First-principles data

Within r2SCAN, CuAu-ordered AlAs2In is found to have a calculated E_P at the smallest direct gap of 10.58 eV.